Calculated properties

Formula; Symmetry; Method; Result
zinc-blende magnesium oxide; -; rSCAN; "unit cell volume 94.13 Å³; number of formula units Z 4"
TiSb₂O₅; #15; DFT (r2SCAN); "unit-cell volume 474.9 Å³; number of atoms in the cell 32"
Nb3W5; I-4m2; BEEF-vdW; "volume of the conventional unit cell 268.6 Å³; number of formula units Z 2"
WMo; #65; DFT-PBEsol; "cell volume 62.16 Å³; number of formula units Z 2"
CsRbMnF₆; #216; r2SCAN+U; "unit-cell volume 668.9 Å³; number of formula units Z 4"
TaMo₃; #63; MACE-MPA-0 (machine-learned potential); "unit-cell volume 260.6 Å³; number of formula units Z 4; volume per atom 16.29 Å³"
In₂GaSb₃; #20; PBE+D3; volume of the unit cell (Z = 4) 809.1 Å³
Hf₄CO; #14; DFT (r2SCAN); "conventional cell volume (12 atoms) 188.5 Å³; volume per atom 15.71 Å³"